Computed values

At the LAK level, Sn$_{2}$PbSi$_{5}$ (Cm) shows an energy of mixing from Sn3Si5 and Pb3Si5 in the Cm structure of 6.070 meV/atom.